Calculations on rhombohedral Zr2SI2 (R-3m, rhombohedral) with r²SCAN+rVV10 yield a unit-cell volume (hexagonal axes, Z = 3) of 401.1 Å³.
With r2SCAN meta-GGA, we obtain for Sr2ZrPbO6 (P4/mmm) a unit-cell volume of 147.9 Å³ and a number of formula units Z of 1.